Computed values

Ca4 Ge1 S3 Te2 (C2, #5) / DFT (PBEsol) / cell volume (20 atoms): 512.2 Å³
C1 Ni1 Pt1 Y2 (P4/mmm, #123) / DFT (PBEsol) / unit cell volume (5 atoms): 86.12 Å³